Within r2SCAN, CNa<sub>2</sub>O<sub>7</sub>SiSn (P2<sub>1</sub>/m, monoclinic) is found to have an average Bader volume per Na atom of 8.8 Å^3, an average Bader volume per Sn atom of 10.2 Å^3, an average Bader volume per Si atom of 2.8 Å^3, an average Bader volume per C atom of 3.5 Å^3 and an average Bader volume per O atom of 16.9 Å^3.
La<sub>2</sub>Mg<sub>3</sub>Ru<sub>2</sub> (C2/m, monoclinic) was studied in r2SCAN, where its magnitude of C<sub>Q</sub>(Ru) equals 50.9 MHz and its max. NQR freq. (Ru) equals 15.2 MHz.
Within PBEsol, Mg2Pb3S3Se2 (Imm2) (+1% biaxial strain in the (001) plane) is found to have a V/N of 24.0 A^3/atom.
PNF2 (Cmc21) was studied in rev-vdW-DF2, where its density ρ equals 2.46 g/cm^3 and its decomposition energy ΔE<sub>d</sub> (compound minus competing phases) equals -79 meV/atom. Experimentally, PNF2 (monoclinic, high-temperature form, P21/c) has a density of 2.22 g/cm³ (X-ray).
Within r²SCAN + SOC, Au<sub>2</sub>V<sub>3</sub> (I4/mmm, tetragonal) is found to have an Au orbital moment for magnetization along the c axis of 0.003 μ_B.
Within r2SCAN, Ag<sub>2</sub>LaZn (Cmcm, orthorhombic) is found to have a magnitude of C<sub>Q</sub>(Zn) of 6.48 MHz and a max. NQR freq. (Zn) of 1.92 MHz.
Within r2SCAN, IrSiTa (P2<sub>1</sub>/m, monoclinic) is found to have an average Bader volume per Ta atom of 13.4 Å^3, an average Bader volume per Ir atom of 19.6 Å^3 and an average Bader volume per Si atom of 11.3 Å^3.
The (101) surface plane of CaGa<sub>4</sub>Nb<sub>2</sub> (I4/mmm, tetragonal) was studied in r2SCAN, where its WF equals 3.15 eV.